Calculations on HfSnO4 (space group P2/c) with HSE06+D3 yield a volume of the conventional unit cell of 142.1 Å³ and a number of atoms in the cell of 12.
Calculations on Mg4N (space group Pm-3m) with PET-OMat-S (machine-learned potential) yield a volume of the conventional unit cell (Z = 1) of 85.79 Å³.